Formula; Space group; Functional; Volume of the unit cell [Å³]; Number of formula units Z
W2Ni; I4/mcm, tetragonal; HISS; 165.5; 4